PBEsol predicts that HfZr2C3 (Immm) has a unit cell volume of 150.7 Å³, a number of formula units Z of 2 and a volume per atom of 12.56 Å³.
PET-MAD-S 1.6+D3(BJ) (machine-learned potential) gives AgScTe2 (P2/m) a unit cell volume (Z = 2) of 226.8 Å³.
PBE+U predicts that NaYO2 (R-3m) has a unit cell volume (hexagonal axes) of 169.5 Å³ and a number of atoms in the cell of 12.
HSE06 predicts that Sn2Cu3Pd2Co (Pmmm) has a unit cell volume of 116.0 Å³ and a number of formula units Z of 1.
r2SCAN gives Lu2Ge2Te7 (C2/m) a unit cell volume (22 atoms) of 803.5 Å³ and a volume per atom of 36.52 Å³.
r²SCAN+rVV10 gives SrIn2S4 (Pnma) a unit cell volume of 625.0 Å³ and a number of formula units Z of 4.
r2SCAN predicts that TiV3In2C2 (P3m1) has a unit cell volume (Z = 1) of 108.9 Å³.
LAK predicts that GaCoFe2 (F-43m) has a unit cell volume (Z = 4) of 201.4 Å³ and a volume per atom of 12.59 Å³.
AM05 gives FeSi-type CoSi a unit cell volume (Z = 4) of 83.89 Å³.
r2SCAN predicts that ZnSrSbH (R-3m) has a unit cell volume (hexagonal axes) of 566.9 Å³, a number of atoms in the cell of 24 and a volume per atom of 23.62 Å³.
r2SCAN predicts that pyrochlore Ru2Bi2O7 has a unit cell volume (Z = 8) of 1091 Å³.
HSE06 predicts that Sb2O5 (P21/c) has a unit cell volume of 345.8 Å³ and a number of formula units Z of 4.
PET-OMat-S (machine-learned potential) gives V11Fe (Immm) a unit cell volume of 314.0 Å³ and a number of formula units Z of 2.
r2SCAN gives cubic perovskite NiTlF3 (Pm-3m) a unit cell volume (5 atoms) of 67.83 Å³.
MACE-MPA-0 (machine-learned potential) gives InCo6O8 (Fm-3m) a unit cell volume of 812.9 Å³ and a number of atoms in the cell of 60.
r²SCAN+rVV10 predicts that VTlO2F2 (Cmcm) has a unit cell volume of 397.7 Å³, a number of atoms in the cell of 24 and a volume per atom of 16.57 Å³.
r²SCAN+rVV10 gives K2TlCaBr5 (Cmc21) a unit cell volume (36 atoms) of 1277 Å³.
r2SCAN gives CuTa3 (Pm-3n) a unit cell volume (8 atoms) of 132.6 Å³ and a volume per atom of 16.58 Å³.
MACE-MPA-0 (machine-learned potential) gives BaReSbBi (I4/mmm) a unit cell volume of 475.5 Å³ and a number of atoms in the cell of 16.
TM gives W3N (P6322) a unit cell volume (Z = 2) of 105.9 Å³ and a volume per atom of 13.24 Å³.
HSE06 gives AlCo2Zr (Pm-3m) (remark: doubtful) a unit cell volume of 239.3 Å³ and a number of formula units Z of 4.
r2SCAN predicts that MoNbSi4C6 (Pmm2) has a unit cell volume (Z = 1) of 136.8 Å³.
LDA gives zinc blende CdS a unit cell volume (Z = 4) of 195.2 Å³.
rev-vdW-DF2 gives ScAgSn (F-43m) a unit cell volume of 271.2 Å³ and a number of formula units Z of 4.
PBE gives AuMg2Ge (F-43m) a unit cell volume of 306.6 Å³ and a number of formula units Z of 4.
WC predicts that PbSnTe2 (P4/mmm) has a unit cell volume of 131.1 Å³ and a number of formula units Z of 1.
r2SCAN gives MgZr6Zn23 (Fm-3m) a unit cell volume of 1895 Å³, a number of formula units Z of 4 and a volume per atom of 15.79 Å³.
HSE06 gives ZnHg3Te4 (I-42m) a unit cell volume of 537.1 Å³, a number of formula units Z of 2 and a volume per atom of 33.57 Å³.
r2SCAN predicts that BiAsO4 (I41/a) has a unit cell volume of 303.9 Å³ and a number of atoms in the cell of 24.
PBEsol gives Nb4TaZrN6 (Cm) a unit cell volume (24 atoms) of 260.5 Å³.
HSE06 predicts that AlAg2 (I4/mmm) has a unit cell volume (6 atoms) of 99.71 Å³.
r²SCAN+U predicts that VMg2O3 (C2/m) has a unit cell volume (24 atoms) of 229.2 Å³.